Calculated properties

PrGeO in R-3m by r²SCAN → K_0 91 GPa